With DFT (r2SCAN), we obtain for rutile niobium(IV) oxide (no spin) a Young's modulus of 268 GPa.
Calculations on melt-quenched amorphous SiC$_{2.571}$ (density 2.006 g/cm³) with r²SCAN+rVV10 (remark: a learned potential made the glass) yield a Young's modulus of 141.041 GPa, a mean bond length of 1.739 Å, a formation energy of 0.569 eV/atom and a pressure of -4.101 GPa.
Calculations on melt-quenched amorphous BCN (atomic ratio B:C:N = 52:38:10, density 2.964 g/cm³) with r²SCAN+rVV10 (remark: a learned potential made the glass) yield a Young's modulus of 515.112 GPa, a mean coordination of 4.347, a mean bond length of 1.615 Å, a formation energy of 0.157 eV/atom and a pressure of 19.343 GPa.
With r²SCAN+rVV10, we obtain for amorphous B72H28 at 2.080 g/cm³ (remark: a learned potential made the glass) a Young's modulus of 240 GPa, a mean coordination of 6.21, a mean bond length of 1.763 Å, a formation energy of 0.127 eV/atom and a pressure of 13 GPa.
With r²SCAN+rVV10, we obtain for melt-quenched amorphous SiC$_2$N$_{0.846}$ (density 2.565 g/cm³) (remark: a learned potential made the glass) a Young's modulus of 233.633 GPa, a mean coordination of 3.330, a mean bond length of 1.669 Å, a formation energy of -0.023 eV/atom and a pressure of -3.636 GPa.